Simulation summary

[HSE] Y₂GeMoO₈ in I-4: theoretical largest spacing between adjacent energy levels near the Fermi level = 4.026 eV, theoretical ε(lowest unoccupied) − ε(highest occupied) = 4.026 eV
[r²SCAN] Y₂Mg₂Cu₃ in C2/m: imaginary part of the interband dielectric function at 3 eV = 8.7, imaginary part of the interband dielectric function at 5 eV = 4.8
[r2SCAN+U] BaSr₂MnO₅ in I4/mcm: E_f = -2.7 eV per atom
[r²SCAN] Sc3Pd2In3 in P-62m: Sc 3d partial density of states at the Fermi level per eV per Sc atom = 0.82, Pd 4d partial density of states at the Fermi level per eV per Pd atom = 0.10, In 5s partial density of states at the Fermi level per eV per In atom = 0.036, In 5p partial density of states at the Fermi level per eV per In atom = 0.38
[r2SCAN with spin–orbit coupling] Ag2HgGeTe2S2 in C2 (remark: The undoped crystal's own electrons and holes change the coefficient by 10 μV/K or more up to 10¹⁹ per cm³ at 600 K and up to 10²⁰ at 900 K, and the second set's often at heavier doping and lower temperature too. Those values, of which some even have their sign reversed, hang on the gap, and on giving electrons and holes the same relaxation time. r2SCAN usually makes a gap too narrow. HSE06 gives these bands a gap of 0.75 eV): 300 K conductivity-to-relaxation-time ratio (undoped) = 0.0019 ×10¹⁸ per Ω m s, 600 K conductivity-to-relaxation-time ratio (undoped) = 0.14 ×10¹⁸ per Ω m s, 900 K conductivity-to-relaxation-time ratio (undoped) = 0.79 ×10¹⁸ per Ω m s
[r²SCAN] La2MgPd3Al4 in P-4m2: avg. Bader charge (La) = 1.50 e, avg. Bader charge (Mg) = 1.44 e, avg. Bader charge (Pd) = -2.42 e, avg. Bader charge (Al) = 0.71 e
[r2SCAN+rVV10] RbCuAuSe₂ in Cmme: mean atomic volume = 25 Å³ per atom
[r2SCAN+DMFT at 600 K with J = 0.32 eV and a fixed double counting] Mg₃VNiCu in F-43m, j: 0.32, double counting: fixed, bands: r2scan, kelvin: 600: proportion of states on the magnetic ions at the poorer edge of the DMFT band gap, defined as 0 if the gap is absent or set by a broad band = 0.00 %
[r²SCAN] Ba₂Ag₄In₅ in Fmmm (remark: metallic, and in good metals electrons carry most of the heat): ratio of bulk to shear moduli (K/G) = 2.38, vl = 3.25 km s⁻¹, transverse speed of sound = 1.69 km s⁻¹, Debye-averaged speed of sound = 1.89 km s⁻¹, Debye temperature TD = 188 K, minimum lattice contribution to the thermal conductivity = 0.41 W/m-K
[r²SCAN] Cu₂ZrRuO₆ in P1: theoretical bandgap = 0.4 eV
[r²SCAN] KLaSn₂O₆ in I-42m, (001)-plane biaxial strain: -2%: strain energy Es = 10.61 meV/atom, mean biaxial stress (tension positive) = -6.279 GPa
[r²SCAN] ordered Cs₀.₅Na₀.₅MgAs₀.₇₅P₀.₂₅ in I4mm: theoretical bandgap = 1.3 eV
[HSE06 with spin–orbit coupling] In₀.₁₈₇₅Al₀.₈₁₂₅Sb/InSb heterojunction (substrate: InAs₀.₂₅Sb₀.₇₅(001)): Ec(InSb) - Ec(In₀.₁₈₇₅Al₀.₈₁₂₅Sb) = -0.705 eV, Ev(In₀.₁₈₇₅Al₀.₈₁₂₅Sb) - Ev(InSb) = -0.312 eV, theoretical band gap of In₀.₁₈₇₅Al₀.₈₁₂₅Sb = 1.123 eV, theoretical band gap of InSb = 0.106 eV
[r²SCAN] Bi₂Mg₄O₉ in P-3c1: Bi-projected ⟨ωph⟩ = 156 cm^-1, Mg-projected ⟨ωph⟩ = 317 cm^-1, O-projected ⟨ωph⟩ = 431 cm^-1
[r²SCAN] Ni₂PtZn₄ in I4/mmm: Ni 3d partial density of states at the Fermi level per eV per Ni atom = 0.44, Pt 5d partial density of states at the Fermi level per eV per Pt atom = 0.082, Zn 3d partial density of states at the Fermi level per eV per Zn atom = 0.007
[r²SCAN] CaNiF₆ in R-3, +4.5% uniaxial strain parallel to [1-100]: εs = 6